First-principles data

formula  symmetry  case  functional  result
orthorhombic Nb<sub>3</sub>Pd<sub>4</sub>Si<sub>4</sub>  Immm, #71  constrained to the Zr<sub>3</sub>Pd<sub>4</sub>Si<sub>4</sub> lattice  DFT (LDA)  near-Fermi-level density of states (DOS, window half-width ≈ 0.4 eV) 0.609 states/eV per atom
tetragonal ZrFe<sub>4</sub>As<sub>2</sub>  P4<sub>2</sub>/mnm, #136  -  DFT (r2SCAN)  Drude plasma energy ħΩ_p 2.71 eV; RMS Fermi velocity 2.59 ×10⁵ m/s; product of electrical resistivity ρ and carrier mean free path λ 20.1 ×10⁻¹⁶ Ω m²; smallest principal plasma frequency 2.50 eV; Drude plasma energy (maximum over directions) 3.10 eV; product of resistivity and electron mean free path along the most favourable axis 16.2 ×10⁻¹⁶ Ω m²
monoclinic Y<sub>2</sub>GaSi<sub>2</sub>  C2/m, #12  -  PET-OMAD-S (machine-learned potential)  cell volume per atom 19.8 Å3/atom
AgZn2  C2/m  -  DFT (r2SCAN)  C46 -6.2 GPa
rhombohedral Ba<sub>3</sub>Sc<sub>4</sub>O<sub>9</sub>  R-3, #148  -  DFT (r2SCAN)  phonon cut-off frequency ν<sub>max</sub> 725 cm-1; ⟨ω<sub>ph</sub>⟩ 299 cm-1; first-moment Debye temperature 574 K; largest frequency gap in the phonon band structure 0 cm-1; zero-point vibrational energy (ZPVE) 55.6 meV per atom; constant-volume specific heat capacity at 298 K 0.445 J g⁻¹ K⁻¹
monoclinic CuZn<sub>5</sub>Ga  C2/c, #15  -  DFT (r2SCAN)  ε<sub>1</sub> at 633 nm -20; imaginary part of the dielectric function at 633 nm 38
triclinic Fe<sub>7</sub>Al<sub>12</sub>  P-1, #2  -  DFT (PBEsol)  bulk modulus K 137 GPa
monoclinic CoNi<sub>3</sub>Rh<sub>2</sub>  C2/m, #12  -  DFT (r2SCAN)  avg. Bader vol. (Co) 10.5 Å^3; avg. Bader vol. (Ni) 10.9 Å^3; avg. Bader vol. (Rh) 14.3 Å^3
hexagonal ScPtIn  P-62m, #189  -  DFT (r2SCAN)  elastic modulus 98.9 GPa; Poisson's ratio 0.36; mass density 10.1 g/cc; bulk modulus 114 GPa; A^U 1.0; K/G 3.31
orthorhombic GaSBr  Pmn2<sub>1</sub>, #31  2D slab, 1 ML  HSE06+D3  surface electron affinity χ 3.87 eV
hexagonal Cs<sub>3</sub>Rh<sub>2</sub>H<sub>9</sub>  P6<sub>3</sub>/mmc, #194  -  DFT (r2SCAN)  effective mass of electrons in the (001) plane 3.8 m₀; electron m* (∥ c) 0.90 m₀
hexagonal La<sub>2</sub>PtAl<sub>3</sub>  P6<sub>3</sub>/mmc, #194  -  DFT (r2SCAN)  L* 81; CIELAB red-green coordinate a* -1; b* value 0.00; C* 1